compound	space group	theory	result
Sc-Co-Ga compound Sc₃Co₄Ga₂	No. 12	r²SCAN	field gradient Vzz (Ga) 10.6 ×10²¹ V/m²; field gradient's asymmetry (Ga) 0.24; quadrupole coupling size (Ga) 44.0 MHz; highest NQR line (Ga) 22.2 MHz
Fe₂VSe₃ (iron vanadium selenide)	No. 11	r²SCAN+rVV10	field gradient Vzz (V) 2.01 ×10²¹ V/m²; field gradient's asymmetry (V) 0.10; quadrupole coupling size (V) 2.53 MHz; highest NQR line (V) 0.542 MHz
K₂LiVCl₆ (potassium lithium vanadium chloride)	No. 225	r²SCAN+U	field gradient Vzz (K) 0.082 ×10²¹ V/m²; field gradient's asymmetry (K) 0.01; quadrupole coupling size (K) 0.120 MHz; highest NQR line (K) 0.060 MHz; field gradient Vzz (Li) 0.00 ×10²¹ V/m²; field gradient Vzz (V) 7.37 ×10²¹ V/m²
MnScO3	P21/c	r²SCAN+U	field gradient Vzz (Sc) 4.66 ×10²¹ V/m²; field gradient's asymmetry (Sc) 0.78; quadrupole coupling size (Sc) 24.8 MHz; highest NQR line (Sc) 4.96 MHz
Cu₂AuSi (copper gold silicide)	No. 25	r²SCAN	field gradient Vzz (Si) 1.55 ×10²¹ V/m²; field gradient's asymmetry (Si) 0.88
CuBrCl₃	No. 2	r²SCAN+rVV10	field gradient Vzz (Cu) -14.3 ×10²¹ V/m²; field gradient's asymmetry (Cu) 0.05; quadrupole coupling size (Cu) 75.8 MHz; highest NQR line (Cu) 37.9 MHz; field gradient Vzz (Br) 90.6 ×10²¹ V/m²; field gradient's asymmetry (Br) 0.25
Mg-Hf-Pd compound Mg₄HfPd₁₅	No. 123	r²SCAN	field gradient Vzz (Hf) -1.30 ×10²¹ V/m²; field gradient's asymmetry (Hf) 0.00; quadrupole coupling size (Hf) 106 MHz; highest NQR line (Hf) 22.8 MHz
TiTa(PO₄)₃	No. 161	r²SCAN	field gradient Vzz (Ti) 0.49 ×10²¹ V/m²; field gradient's asymmetry (Ti) 0.00; quadrupole coupling size (Ti) 2.91 MHz; highest NQR line (Ti) 0.624 MHz; field gradient Vzz (Ta) 5.19 ×10²¹ V/m²; field gradient's asymmetry (Ta) 0.00
Er2Rh3Si	R-3m	r²SCAN	field gradient Vzz (Rh) 10.7 ×10²¹ V/m²; field gradient's asymmetry (Rh) 0.80; field gradient Vzz (Si) -3.02 ×10²¹ V/m²; field gradient's asymmetry (Si) 0.00
TbRh3B	Pm-3m	r²SCAN	field gradient Vzz (Tb) 0.00 ×10²¹ V/m²; field gradient Vzz (Rh) -3.95 ×10²¹ V/m²; field gradient's asymmetry (Rh) 0.00; field gradient Vzz (B) 0.00 ×10²¹ V/m²
Ta₃VS₆ (tantalum vanadium sulfide)	No. 182	r²SCAN	field gradient Vzz (V) 1.56 ×10²¹ V/m²; field gradient's asymmetry (V) 0.09; quadrupole coupling size (V) 1.96 MHz; highest NQR line (V) 0.420 MHz; field gradient Vzz (S) 2.42 ×10²¹ V/m²; field gradient's asymmetry (S) 0.10
MnAsO4	Pnma	r²SCAN+U	field gradient Vzz (Mn) 2.47 ×10²¹ V/m²; field gradient's asymmetry (Mn) 0.74; quadrupole coupling size (Mn) 19.7 MHz; highest NQR line (Mn) 5.44 MHz; field gradient Vzz (As) -1.96 ×10²¹ V/m²; field gradient's asymmetry (As) 0.38
Y2CuS4	P21/m	r²SCAN	field gradient Vzz (Cu) 4.18 ×10²¹ V/m²; field gradient's asymmetry (Cu) 0.73; quadrupole coupling size (Cu) 22.3 MHz; highest NQR line (Cu) 12.1 MHz
Fr₂LiInSb₂ (francium lithium indium antimonide)	No. 72	r²SCAN+rVV10	field gradient Vzz (In) 2.08 ×10²¹ V/m²; field gradient's asymmetry (In) 0.41; quadrupole coupling size (In) 38.8 MHz; highest NQR line (In) 6.37 MHz; field gradient Vzz (Sb) -20.9 ×10²¹ V/m²; field gradient's asymmetry (Sb) 0.04
Ba2HOBr	Cmme	r²SCAN+rVV10	field gradient Vzz (Ba) 10.6 ×10²¹ V/m²; field gradient's asymmetry (Ba) 0.08; quadrupole coupling size (Ba) 60.4 MHz; highest NQR line (Ba) 30.2 MHz; field gradient Vzz (O) -1.05 ×10²¹ V/m²; field gradient's asymmetry (O) 0.89
Ca2PdPt4Sb3	P-4m2	r²SCAN	field gradient Vzz (Ca) 0.94 ×10²¹ V/m²; field gradient's asymmetry (Ca) 0.47; quadrupole coupling size (Ca) 0.926 MHz; highest NQR line (Ca) 0.194 MHz; field gradient Vzz (Pd) -0.65 ×10²¹ V/m²; field gradient's asymmetry (Pd) 0.00